tetragonal Ca2ScBiO6 in No. 123
functional: DFT (PBE)
unit cell volume: 141.5 Å³
number of formula units Z: 1

rhombohedral Li2BaGa2Ge2 in No. 166
functional: r2SCAN meta-GGA
conventional cell volume (hexagonal axes, Z = 3): 430.5 Å³

Zr2Cd in I4/mmm
functional: DFT (PBEsol)
volume of the unit cell (Z = 2): 127.9 Å³
volume per atom: 21.31 Å³

cubic HgMo2F6 in No. 225
functional: r2SCAN+U
cell volume (Z = 4): 585.0 Å³
volume per atom: 16.25 Å³

rhombohedral In5SbAlP7 in No. 160
functional: PET-MAD-S 1.6 (machine-learned potential)
volume of the unit cell (hexagonal axes): 1080 Å³
number of atoms in the cell: 42

ScPO4 in P21/c
functional: DFT-LDA
unit cell volume (Z = 2): 108.0 Å³

orthorhombic SnGaF5 in No. 71
functional: r2SCAN meta-GGA
volume of the conventional unit cell: 220.6 Å³
number of atoms in the cell: 14

cubic ZrV3Ru2B in No. 227
functional: DFT (PBE)
volume of the unit cell (Z = 16): 1602 Å³